DFT results

* ClO4PbTc (Pmn21): DFT (r2SCAN) hole mass (along b) 1.5 m_e, hole mass (along a) 4.9 m_e, hole mass (along c) 12 m_e
* Au2K2S4Sn (P-1), barium-for-potassium substitution, Wyck. 2i, x/a = 0.21, y/b = 0.19, z/c = 0.58: r²SCAN+rVV10 with HSE06 band edges unpaired electrons (charge +1) 0.00, unpaired electrons (charge 0) 1, unpaired electrons (charge -1) 0.00
* Sc2SeSi (R-3m): r²SCAN, with independent particles film's extinction coefficient k at 193 nm 1.90, film's refractive index n at 193 nm 1.62
* CaNb2O4 (Pbcm): DFT (r2SCAN) mean Bader basin volume (Ca) 12.6 Å³, mean Bader basin volume (Nb) 11.3 Å³, mean Bader basin volume (O) 13.2 Å³
* gallium(II) oxide (Aea2): hybrid DFT (HSE06) theoretical least direct gap 3.02 eV, theoretical band gap with spin-orbit coupling 3.02 eV
* Ba4LiNp3O12 (R-3): r²SCAN+U formation energy -3.22 eV/atom
* Ca3O12SrTi4 (Pm): DFT (r2SCAN) electron density of states mass 1.7 m_e, effective density of conduction states at 300 K 5.7e+19 per cm³, distance to the next conduction band 0.00 eV, hole mass 3.3 m_e, hole density of states mass 6.3 m_e, effective density of valence states at 300 K 4e+20 per cm³
* EuKNaNbO5 (P4/nmm): DFT (r2SCAN) electron density of states mass 11 m_e, effective density of conduction states at 300 K 9e+20 per cm³, distance to the next conduction band of its spin 3.29 eV, hole mass 5.9 m_e, hole density of states mass 10 m_e, effective density of valence states at 300 K 8.2e+20 per cm³
* CaSe6Sr5 (C2/m): r²SCAN+rVV10 shear modulus 31.6 GPa, Young's modulus 77.7 GPa, Poisson ratio 0.23, density 4.45 g/cm³, hydrostatic bulk modulus 47.7 GPa, universal anisotropy index 0.63
* 2H-tungsten(IV) selenide, tellurium-for-tungsten substitution, sublattice concentration 1/8: GFN1-xTB (tight binding) theoretical gap between filled and empty levels 0.064 eV
* Mg7Sn5 (C2/m): DFT (r2SCAN) mean Bader basin volume (Mg) 8.5 Å³, mean Bader basin volume (Sn) 50.3 Å³
* BaFO4Ru (P-1), (001) slab, outermost layer O, subsurface F, from the bulk band edges: DFT (r2SCAN) surface ionization energy 5.76 eV
* GdLaO2Te (I4mm): DFT (r2SCAN) hole mass (in the ab plane) 0.43 m_e, hole mass (along c) 3.3 m_e
* CuMg4O5 (I4/mmm): DFT (r2SCAN) volume 9.3 Å³/atom
* Cu4P8Si (I41/a), electron self-trapping: DFT (r2SCAN) (remark: no self-trapped carrier was found) trapping energy 0.00 eV
* Mg8HgBe7Te16 (I-4), (100) surface: DFT (r2SCAN) surface energy 0.36 J/m2